Simulation summary

Within r2SCAN meta-GGA, monoclinic Cu2SiS3 (Cc, #9) is found to have a Fröhlich coupling constant α_h of 0.44 and an electron polaron coupling constant α of 0.22.
Within r2SCAN meta-GGA, Sc2NiGa intermetallic (P4/mmm, #123) is found to have a formation energy per atom of -0.6 eV per atom.
calcium vanadium nitride (Ca2VN3) (Cmce, #64) was studied in r2SCAN shifted to the HSE06 gap, where its refractive index along the a axis at 589 nm equals 2.85, its refractive index n along [010] at λ = 589 nm equals 2.72 and its refractive index for 589 nm light polarised parallel to the c-axis equals 2.77.
Within r2SCAN meta-GGA, DyCoGa5 intermetallic (P4/mmm, #123) is found to have a plasma energy ħω_p of 4.79 eV, a v_F,rms of 7.59 ×10⁵ m/s, a bulk resistivity × electron mean free path of 16.7 ×10⁻¹⁶ Ω m², a smallest intraband plasma frequency of 3.58 eV, a maximum plasma frequency of 5.30 eV and a resistivity scaling figure of merit ρλ for the best axis of 13.8 ×10⁻¹⁶ Ω m².
Within r2SCAN meta-GGA, the YCu5/In2AsP(001) interface is found to have an interface energy E_int of -0.12 J/m2.
cesium strontium ytterbium antimonide (Cs2SrYbSb2) (P-4m2, #115) was studied in r2SCAN+rVV10, where its Sr quadrupolar coupling constant C_Q (absolute value) equals 24.3 MHz, its highest Sr NQR frequency equals 4.05 MHz, its V_zz at the Sb nucleus equals -6.88 ×10²¹ V/m², its EFG asymmetry parameter η at the Sb site equals 0.12, its Sb quadrupolar coupling constant C_Q (absolute value) equals 90.4 MHz and its highest Sb NQR frequency equals 27.0 MHz.
AlZnPS (R3m, #160) was studied in r2SCANh, where its net magnetic moment μ equals 0.0 μB/atom.
copper chromium hafnium sulfide (CuCrHfS4) (P2/m, #10) was studied in r2SCAN meta-GGA, where its cell volume per atom equals 19 Å³/atom.
the Sc(10-10)/single-layer antimonene contact was studied in r2SCAN+rVV10 (remark: the sheet didn't stay whole), where its unrelaxed work of separation W_sep equals 5.776 J/m2, its sheet-to-surface distance equals 0.689 angstrom, its WF of the contact equals 3.661 eV and its vacuum-level shift ΔE_vac upon sheet adsorption equals 0.982 eV.
Within r2SCAN meta-GGA, BaLa2In3 intermetallic (P4/mmm, #123) is found to have a mean atoms-in-molecules (AIM) charge on Ba of 1.11 e, a mean atoms-in-molecules (AIM) charge on La of 1.21 e and a mean atoms-in-molecules (AIM) charge on In of -1.18 e.
Within r2SCAN+rVV10, KNa2BiI6 (C2) is found to have an energy above the ground-state hull of 26 meV per atom, a cohesive energy E_c of 2.56 eV per atom, a volumetric mass density of 4.36 g/cc and a formation energy with SOC of -1.069 eV per atom.
LaCo intermetallic (R-3m, #166) was studied in r2SCAN+rVV10, where its La atomic magnetic moment μ(La) equals 0.07 Bohr magnetons and its Co atomic magnetic moment μ(Co) equals 1.72 Bohr magnetons.
Li10B14O25Cl2 (F23, #196) was studied in r2SCAN meta-GGA, where its vib. free energy (50 K) equals 113 meV per atom, its vib. free energy (100 K) equals 112 meV per atom, its vib. free energy (200 K) equals 108 meV per atom, its vib. free energy (298 K) equals 99 meV per atom, its vib. free energy (600 K) equals 45 meV per atom and its vib. free energy (1000 K) equals -76 meV per atom.
Within DFT (PBEsol), hafnium nitride (Hf4N) (Cmmm, #65) (remark: without LO-TO splitting) is found to have an ω_max(Γ) of 544 cm-1.
Within r2SCAN+U, GaCoTeO6 (C2/c, #15) is found to have a Co 3d PDOS per atom integrated over occupied states of 6.7, a cobalt 3d band centre (filled states only, valence band top at zero) of -4.84 eV, a Ga 4s PDOS per atom integrated over occupied states of 0.5, a gallium 4s band centre (filled states only, valence band top at zero) of -5.94 eV, a Ga 4p PDOS per atom integrated over occupied states of 0.7 and a gallium 4p band centre (filled states only, valence band top at zero) of -3.92 eV.
Rb4GeP4Se12 (Pca2_1, #29) was studied in PBE+D3, where its formation energy per atom equals -0.5 eV per atom.